Calculated properties

PBEsol predicts that NaZnF3 (Pm-3m) has a density ρ of 3.789 g/cm³, a nearest-neighbor distance averaged over all atoms of 2.162 Å, a cell parameter a of 3.994 Å and an average Na-site bond length (12 nearest neighbors) of 2.824 Å.

PBEsol gives Al3As2Sb (P3m1, No. 156) (+1% isotropic strain within the (10-10) plane) a wavenumber of the lowest-lying optical phonon at the Brillouin zone centre (negative if imaginary) of 51.35 cm-1.

r²SCAN+rVV10 gives Na2Bi2Al3F17 (P-1) (no spin) an E_f of -3.3 eV/atom.

PBE predicts that VZr2CN2 (P3m1) (on the lattice of HfZr2CN2) has a N(E) within ~0.2 eV of E_F of 0.495 states/eV per atom.

r²SCAN+U gives MnTcO3 (P-1) a density ρ of 5.94 g/cm³ and an E_compound − E_competing phases of 21 meV atom⁻¹.

PBEsol gives α-AlF3 (R-3c, No. 167) (-3% isotropic strain within the (0001) plane) an E_strained − E_unstrained of 5.218 meV atom⁻¹ and a mean in-plane stress σ_∥ (positive = tensile) of -1.788 GPa.

PBEsol predicts that LiGa2 (Fm-3m, No. 225) (remark: without LO-TO splitting) has a maximum zone-center phonon frequency (no LO-TO splitting) of 424 cm-1.

r2SCAN gives Tl2BiInS4 (P2/m, No. 10) (remark: without LO-TO splitting) a maximum zone-center phonon frequency (no LO-TO splitting) of 266 cm-1.

r2SCAN gives Zr3Ni4Sb2As2 (I-42m, No. 121) a density ρ of 7.25 g/cm³, an E_compound − E_competing phases of 66 meV atom⁻¹ and a cohesive energy of the solid of 4.97 eV/atom.

PBE gives AgInS2 (R-3m, No. 166) an E_f of -0.3 eV/atom.

r²SCAN+U gives Li11Co6O16(O2) (P1, No. 1) (remark: the magnetic order is undecided) a maximum local moment m_max of 0.92 μ_B and a spontaneous magnetization of 0.00 T.

HSE06@PBE predicts that Sr2ZnN2 (I4/mmm) (+1% biaxial strain in the (100) plane) has a computed band gap E_g of 1.7 eV.

PBE predicts that ZrTi2W2 (I4/mmm, No. 139) has a density ρ of 10.35 g/cm³, an E_compound − E_competing phases of 102 meV atom⁻¹, a cohesive energy of the solid of 6.70 eV/atom and a DOS at the Fermi level of 1.18 per eV per atom.

r²SCAN+U predicts that ZrVF6 (R-3, No. 148) has an E_f of -3.7 eV/atom.

PET-MAD-S 1.6 (machine-learned potential) gives W2RuAl5 (P4/mmm) (remark: without LO-TO splitting) a maximum zone-center phonon frequency (no LO-TO splitting) of 378 cm-1.

r²SCAN+U gives Li5Fe3O8 (F222, No. 22) a volume per atom of 9 A^3/atom.

r²SCAN with spin-orbit coupling predicts that Na2HgI4 (P-4m2, No. 115) has a bandgap computed using r2SCAN with SOC of 1.60 eV.

r2SCAN gives K2SbO2(PO4) (Cmcm) an E_f of -2.1 eV/atom.

HSE06 predicts that CuCdAsSe4 (I-4) has a computed smallest valence-to-conduction band separation at the same k-point of 1.16 eV.

PET-MAD-S 1.6 (machine-learned potential) predicts that a neutral nitrogen vacancy (next to 3 In and 3 Sc) in Sc2InN3 (P-3m1, No. 164) (24-atom supercell, elemental reference states) has a defect formation enthalpy ΔH_f of 2.6 eV.

PBE gives tetragonal scheelite BiVO4 a computed band gap E_g of 2.1 eV.

PBE predicts that Cd3HgZn2Te6 (P3m1, No. 156) (at 4.5 gigapascals) has a direction-averaged hole mass m_h (harmonic mean) of 0.172 m0.

HSE06@PBE gives Mo2S3Te (Pmn2_1, No. 31) a computed smallest direct gap of 1.513 eV.

r²SCAN+D4 gives (HClO)(Cl2) (P21/c) a density ρ of 1.84 g/cm³ and an E_compound − E_competing phases of 120 meV atom⁻¹.

PBEsol+DMFT at 600 K predicts that BaLaAgCuO4 (P4mm, No. 99) (double counting: following, kelvin: 600) has a DMFT magnetic-ion character of the band-edge states (lesser of the two edge values, 0 if there is no gap or a broad band defines it) of 17 %.

r²SCAN+U gives MnSO4 (Pnma, No. 62) a net spin moment of 0.0 μB/atom.

r2SCAN predicts that SrFe4O7 (P312, No. 149) has a density ρ of 4.59 g/cm³, an E_compound − E_competing phases of 16 meV atom⁻¹ and a cohesive energy of the solid of 5.30 eV/atom.

vdW-DF predicts that a sheet of 6H-CdI2 (P-3m1) (4 layers) has a cleavage energy of 0.2 J/m2.

PBEsol predicts that K2BaMgPt (P4/nmm) has a net spin moment of 0.0 μB/atom.

PBEsol, fully quasi-harmonic gives LiCuAl (P-62m, No. 189) a PBEsol orientation-averaged coefficient of linear thermal expansion α at 300 K in the full quasiharmonic approximation of 20.9 10⁻⁶/K.

r2SCAN gives Li3GaAs2 (Cmce, No. 64) a density ρ of 3.68 g/cm³, an E_compound − E_competing phases of -34 meV atom⁻¹ and a cohesive energy of the solid of 2.95 eV/atom.

r²SCAN+rVV10 predicts that Mo4Te5Se3 (P3m1) has a net spin moment of 0.0 μB/atom.